We ran r2SCAN on C3 Lu2 N6 [#167] and found that its electron Frohlich coupling is 3.56, its electron polaron binding is 223 meV and its mean longitudinal polar phonon is 60 meV.
When orthorhombic Cu₃Ge(201) surface is calculated with r2SCAN, the surface energy is 1.1 J/m2.
When SnP2O6F2 [P-3] is calculated with HSE06, the electronic permittivity is 2.39, the refractive index is 1.55, the birefringence is 0.080, the reflectance below the gap is 0.046 and the electronic polarisability is 10.9 Å³ per formula unit.
When a neutral missing indium atom (site 2 of 2) in ordered In₀.₇₅Al₀.₂₅As [#38] (32-atom supercell, referenced to the pure elements) is calculated with LDA (remark: doubtful: it includes the strain energy of another functional's geometry), the defect formation energy is 3.4 eV.
We ran r²SCAN+rVV10 on WSe₂(0001) (P6₃/mmc) on InAs(111)A (F-43m) and found that its work of separation is 0.349 J/m², its shortest distance across is 3.30 Å and its interface dipole is -0.167 eV.
We ran r2SCAN on D019 Fe3Ge [P63/mmc] and found that its energy of formation is 0.0 eV/atom.
We ran derived from AMSET without the carriers' screening of phonons (r²SCAN's bands fitted to HSE06's, with spin-orbit coupling), and from the phonons' Boltzmann equation (r²SCAN+rVV10) on chalcopyrite LiAlTe₂ and found that its peak figure of merit with electrons at 600 K for the lattice scaled from 300 K is 0.228.
We ran r²SCAN+U+rVV10 on NH₄Fe(HCO₂)Cl₂ [#15] and found that its percent change of axes for 1 percent of volume (a) is 0.91, its percent change of axes for 1 percent of volume (b) is -0.09 and its percent change of axes for 1 percent of volume (c) is 0.06.
We ran vdW-DF3-opt1 on Ag1 S2 Y1(11-20) surface [#156] (film 10.0 angstroms in thickness) and found that its calculated band gap is 2.1 eV.
We ran r²SCAN+rVV10 shifted to the HSE06 gap on Ag3 Bi2 Fr1 K2 [#166] and found that its calculated onset above band gap is 0.12 eV, its onset of direct absorption at 10 per μm is 1.98 eV, its direct absorption at 589 nm is 26 per μm and its efficiency of an ideal solar cell 0.5 μm thick by direct absorption is 28.6 %.
We ran r²SCAN+rVV10 with HSE06 band edges on In on Cd's site in Cd3ZnTe4 [I-42m] (site 4d at 0 0.5 0.25, in the growth that favours it most) and found that its formation energy with Fermi level in mid gap is 0.09 eV.
We ran r2SCAN on Pd2 Si1 Sr2 [#43] and found that its plasmonic quality −ε1/ε2 at 633 nm is 0.30, its sunlight absorbed by an opaque piece is 46 %, its daylight through a 10 nm film is 36 %, its width of hyperbolic range is 0.00 eV and its mean interband ε2 from 800 to 2500 nm is 35.
We ran HSE06 with spin–orbit coupling on electrons in SbSiTe3 [R-3] and found that its Seebeck coefficient at 600 K (doping 1e+18 per cm³) is -396 μV/K, its Seebeck coefficient at 600 K (doping 1e+19 per cm³) is -222 μV/K, its Seebeck coefficient at 600 K (doping 1e+20 per cm³) is -139 μV/K and its Seebeck coefficient at 600 K (doping 1e+21 per cm³) is -68 μV/K.
When Ni4 Rh1 [#87] is calculated with r2SCAN, the volume is 11 Å³/atom.
We ran SCAN+rVV10 on C1 Hf3 N3 Ta1 [#71] (remark: doubtful: it includes the strain energy of another functional's geometry) and found that its energy of formation is -1.6 eV/atom.
We ran r²SCAN+rVV10 shifted to the HSE06 gap on Ac2 P6 Sr3 U1 [#12] and found that its calculated onset above band gap is 0.14 eV, its onset of direct absorption at 10 per μm is 1.74 eV, its direct absorption at 589 nm is 30 per μm and its efficiency of an ideal solar cell 0.5 μm thick by direct absorption is 29.0 %.
When La2MgAg3In4 [P-4m2] is calculated with r2SCAN, the volume is 25 Å³/atom.
We ran r²SCAN with HSE06 band edges on substitutional magnesium on the yttrium site in tetragonal YNbO₄ (under the most favorable growth conditions for the defect) and found that its formation energy with Fermi level in mid gap is 0.74 eV.
We ran PBEsol on Au2 Ga1 Ni1 [#123] and found that its density of states within about 0.2 eV of the Fermi level is 0.478 states/eV per atom, its mean Fermi velocity is 5.050 10⁵ m/s, its shear modulus (Hill average) is 35.23 GPa, its Young's modulus (Hill average) is 98.80 GPa, its elastic constant C11 is 225.8 GPa and its elastic constant C12 is 119.7 GPa.
We ran PET-OMat-S (machine-learned potential) on Pt1 Te5 [#10] and found that its lowest optical phonon at the zone centre (negative if imaginary) is 42.15 cm⁻¹.
When Ta2Ti3N5 [P-6m2] is calculated with PBEsol, the volume is 10 Å³/atom.
When B3 N2 P1 [#44] is calculated with PBEsol (remark: doubtful), the hole mass (harmonic mean over directions) is 0.320 m_e.
When C₇H₄CuNS₂ [#82] is calculated with r²SCAN+rVV10, the mean electron mass is 6.90 m_e.
When Au1 Ba8 Pd2 Pt1 [#10] is calculated with r2SCAN, the volume is 46 Å³/atom.
We ran r²SCAN+rVV10 with HSE06 band edges on Sb on Ag's site in Ag3SbSe2S2 [C2] (site 2a at 0 0 0, in the growth that favours it most) (remark: further charges may be stable; From another starting structure this defect rearranged the whole cell, so a lower form exists, its energies are upper limits, and its levels may be wrong) and found that its formation energy with Fermi level at valence band top (charge +2) is 0.55 eV, its formation energy with Fermi level at valence band top (charge +1) is 1.00 eV and its formation energy with Fermi level at valence band top (charge 0) is 1.43 eV.
When F1 In1 O1 [#57] is calculated with r²SCAN+rVV10, the density is 6.69 g/cm³ and the cohesive energy is 4.45 eV/atom. As measured, F1 In1 O1 (Fddd) has a density of 6.6 g/cm³.
When C₆H₈N₂O₄S [#11] is calculated with HSE06, the calculated least direct gap is 4.66 eV and the calculated band gap with spin-orbit coupling is 4.61 eV.
When Ba6 F34 Mg11 [#2] is calculated with r2SCAN, the strongest infrared line is 423 cm-1, the strongest infrared line's intensity is 1036 km/mol, the total infrared intensity is 12822 km/mol and the highest polar longitudinal frequency is 586 cm-1.
When α-Li₃N is calculated with r2SCAN, the strongest Raman line is 630 cm-1, the strongest Raman line percent of area is 100, the strongest Raman line efficiency is 44 ×10⁻⁹ per cm per sr, the total Raman efficiency is 44 ×10⁻⁹ per cm per sr and the mean electronic permittivity is 5.12.
We ran r²SCAN+rVV10 on RbSmSe2 [R-3m] and found that its electrons per atom (filled shells, Rb 4p) is 6.0, its band centre from the valence band top (filled shells, Rb 4p) is -10.38 eV, its electrons per atom (filled shells, Sm 5d) is 1.8, its electrons per atom (filled shells, Se 4p) is 4.9 and its band centre from the valence band top (filled shells, Se 4p) is -1.42 eV.
When a selenium-on-bromine antisite defect in Ba3 Br1 In1 Se4 [#140] (under the most favorable growth conditions for the defect) is calculated with r²SCAN+rVV10 with HSE06 band edges, the formation energy with Fermi level at valence band top (charge +3) is -0.29 eV, the formation energy with Fermi level at valence band top (charge +2) is 0.05 eV, the formation energy with Fermi level at valence band top (charge +1) is 0.18 eV, the formation energy with Fermi level at valence band top (charge 0) is 0.63 eV and the formation energy with Fermi level at valence band top (charge -1) is 1.37 eV.
We ran r²SCAN+rVV10 and r²SCAN on CuAlSnSe4 [I-4] and found that its elastic constant (C16) is 0.7 GPa.